## Ag3Mo3O9(AsO4) (P-1, triclinic)
r²SCAN results
m_h* at 11° from [011]: 7.9 m0
m_h* at 4° from [01−1]: 25 m0

## Ni2F5 (C2/m, monoclinic)
HSE06 results
calculated band gap: 1.27 eV

## Ag3ReCl2F6 (C2/m, monoclinic)
r²SCAN shifted to the HSE06 gap results
calculated optical absorption onset relative to E_g: 0.08 eV
threshold energy for direct absorption of 10 per micrometer: 1.64 eV
direct absorption coefficient at 589 nm: 21 per μm
maximum theoretical PV efficiency for a 0.5-micrometer-thick absorber (direct absorption only): 25.6 %

## CdUO4 (cadmium monouranate) (Cmmm, orthorhombic)
r²SCAN results
electron polaron coupling constant α: 6.58
Frohlich coupling strength for holes: 4.10
E_bind of the hole polaron: 270 meV
polaronic hole mass: 10 m0
⟨ħω_LO⟩: 63 meV

## Ru2CoNi2Al3 (R3m), neutral Ru vacancy (14-fold site), 32-atom cell
r²SCAN results
average outward breathing displacement of the defect's nearest neighbours: -0.026 Å
maximum atomic displacement in the host lattice: 0.139 Å

## Cd2(SO4)(OH)2 (C2/c), Li on Cd's site
r²SCAN with HSE06 band edges results
remark: further charges may be stable
zero-phonon line (ZPL) for electron capture at q = 0: 2.96 eV
Franck–Condon relaxation energy on electron trapping by the 0 charge state: 1.62 eV
mean energy of the phonons coupled to electron capture by a center of charge 0: 84 meV
classical activation energy for non-radiative electron capture by a centre of charge 0: 0.28 eV
luminescence peak if a centre of charge 0 captures an electron radiatively: 1.34 eV
300 K emission peak width (FWHM) for capture of a CBM electron by the 0 charge state: 0.90 eV

## α-ruthenium tetraphosphide (P2_1/c, monoclinic)
r²SCAN+SOC results
remark: The undoped crystal's own electrons and holes change the coefficient by 10 μV/K or more up to 10¹⁹ per cm³ at 900 K, and the second set's often at heavier doping and lower temperature too. Those values hang on the gap, and on giving electrons and holes the same relaxation time. r2SCAN usually makes a gap too narrow. HSE06 gives these bands a gap of 1.49 eV
intrinsic thermopower along the most conductive direction at 600 K: 256 μV/K
intrinsic thermopower along the most conductive direction at 900 K: 178 μV/K
intrinsic Seebeck coefficient along the second most conductive axis at 600 K: -251 μV/K
intrinsic Seebeck coefficient along the second most conductive axis at 900 K: -187 μV/K
undoped Seebeck coefficient along the third-best conducting direction at 600 K: 385 μV/K
undoped Seebeck coefficient along the third-best conducting direction at 900 K: 267 μV/K

## FrVTeO6 (Imma, orthorhombic)
r²SCAN results
effective mass of electrons: 2.70 m0

## ScBr3 (R-3)
r²SCAN+rVV10 results
phononic thermal conductivity κ_ph parallel to the crystallographic a axis at 300 K from the BTE at the r2SCAN level: 2.35 W/(m K)
lattice contribution to the thermal conductivity along b at 300 K (Boltzmann transport, r2SCAN meta-GGA): 2.35 W/(m K)
r2SCAN BTE lattice thermal conductivity along c at 300 K: 0.69 W/(m K)
thermal-conductivity-weighted median phonon mean free path at 300 K from r2SCAN BTE calculations: 16.1 nm
lattice contribution to the thermal conductivity at 300 K (directional average, single isotope per element, r2SCAN + BTE): 1.80 W/(m K)
four-phonon scattering fraction for heat-carrying modes at 300 K from the Boltzmann transport equation with r2SCAN: 13.4 %

## KThCl5 (C2/c, monoclinic)
r²SCAN+rVV10 results
atomic volume: 33.0 Å³ per atom

## Ni4B3 (Pnma)
r²SCAN results
mean Ni Bader volume: 9.2 Å^3
mean B Bader volume: 6.9 Å^3

## C12H4N2S2 (P-1, triclinic)
r²SCAN+rVV10 results
B_0: 13 GPa

## amorphous Ge36S64
r²SCAN+rVV10 results
remark: a learned potential made the glass
harmonic c_V at 500 K: 0.510 J/(g K)
harmonic c_V at 600 K: 0.518 J/(g K)

## orthorhombic ScAlN2(010) [wurtzite (10-10)] on an orthorhombic MgGeN2(100) substrate
r²SCAN+rVV10 results
ideal work of separation: 3.86 J/m²
shortest interatomic distance across the interface: 1.92 Å
interface dipole Δ: -1.96 eV

## Pb2CdTeO6 (C2/c, monoclinic)
r²SCAN results
energy above the convex hull: 5 meV atom⁻¹
cohesive energy of the solid: 3.88 eV/atom
D_calc: 8.83 g/cm³
ΔH_f (incl. SOC): -1.202 eV/atom
lab value: Pb2CdTeO6 (monoclinic): density = 8.932 g/cm³ (calculated from X-ray cell)

## monoclinic MgMoO4(110) on a tetragonal CuInSe2(110) substrate
r²SCAN+rVV10 results
ideal work of separation: 0.326 J/m²
shortest interatomic distance across the interface: 2.26 Å
interface dipole Δ: -0.617 eV

## CaMgS2 (Cmcm, orthorhombic)
PBEsol+D3(BJ) results
remark: doubtful: it includes the strain energy of another functional's geometry
E_f: -1.88 eV/atom

## CaAs2O6 (C2/m, monoclinic)
optPBE-vdW results
effective mass of electrons: 0.53 m0

## FrAmO2(NO3)3 (R-3c, rhombohedral)
r²SCAN results
atomic volume: 16.9 Å³ per atom

## C20H4B2F10 (P-1), (010) surface
r²SCAN+rVV10 results
γ_surf: 0.12 J/m²

## Ca2AgIn (Fm-3m, cubic)
r²SCAN results
D_calc: 4.71 g/cm³
decomposition energy (negative if stable): 28 meV atom⁻¹
cohesive energy of the solid: 2.78 eV/atom
DOS at the Fermi level: 0.59 per eV per atom

## Cu2FeTi3S8 (R-3m, rhombohedral)
r²SCAN results
largest sphere-integrated spin magnetic moment: 3.54 Bohr magnetons

## La2ZnGa10 (I4/mmm, tetragonal), (101) surface plane, terminated by Ga over Ga, Ga, Ga and La
r²SCAN results
γ_surf: 0.76 J/m²

## Mg2CdZnSe4 (I-42m, tetragonal), substitutional F on the Se site (F_Se), in the growth that favours it most
r²SCAN+rVV10 with HSE06 band edges results
ΔE_f(q = +1) with the Fermi energy at the VBM: -0.17 eV
ΔE_f(q = 0) with the Fermi energy at the VBM: 2.29 eV
ΔE_f(q = -1) with the Fermi energy at the VBM: 4.13 eV